Au2BiCu2 (space group P4/mbm) by DFT-r2SCAN -> reflectance (450 nm) 63 %, reflectance (550 nm) 65 %, reflectance (633 nm) 66 %, reflectance (650 nm) 66 %
N2TaTi (space group R-3m) by DFT-r2SCAN -> volume 10.1 Å³/atom
LaIr2P2 (space group I4/mmm) by DFT-r2SCAN -> field gradient Vzz (La) -2.06 ×10²¹ V/m², field gradient's asymmetry (La) 0.00, quadrupole coupling size (La) 10.3 MHz, highest NQR line (La) 2.20 MHz, field gradient Vzz (P) -2.44 ×10²¹ V/m², field gradient's asymmetry (P) 0.00
CrVO4-type InPO4 (space group Cmcm), (010) surface, ending in half a plane of In over 2 O, from the bulk band edges by DFT-r2SCAN -> surface ionization energy 8.93 eV
pyrite-type O2Pb (space group Pa-3), Te substituting for Pb (Te_Pb), 1 of 8 replaced by DFT-PBEsol -> calculated gap between filled and empty levels 0.000 eV
LaS6Sc3 (space group P21/m) by DFT-r2SCAN -> rms displacement along one axis at 298 K (La) 0.078 Å, rms displacement along one axis at 298 K (Sc) 0.088 Å, rms displacement along one axis at 298 K (S) 0.084 Å
LaSe2 (space group P21/c), Se monovacancy (V_Se), Wyckoff position 4e (0.5, 0.68, 0.38), at the chemical potential limit most favorable to the defect by r²SCAN+rVV10 with HSE06 band edges (remark: further charges may be stable) -> formation energy with Fermi level at valence band top (charge -2) 0.59 eV
GeS4 (space group P-4) by r²SCAN+rVV10 -> calculated band gap 1.66 eV
Al3Ce2Ge4 (space group Cmce) by DFT-r2SCAN -> electrons per atom (filled shells, Ce 5d) 2.2, band centre from the Fermi level (filled shells, Ce 5d) -3.29 eV, electrons per atom (filled shells, Ce 4f) 1.2, band centre from the Fermi level (filled shells, Ce 4f) -0.50 eV, electrons per atom (filled shells, Al 3p) 1.8, band centre from the Fermi level (filled shells, Al 3p) -4.86 eV
Al2Br8V (space group C2/m) by r²SCAN+U+rVV10 -> distance to the next valence band of its spin 0.06 eV
Cs2AlH5 (space group P4/mmm) by DFT-PBEsol -> volume 18.9 Å³/atom
Co2NbTa3W2 (space group Pmm2), lattice fixed to that of Ta3NbW2Ru2 by DFT-HSE06 -> net moment 0.31 μB/atom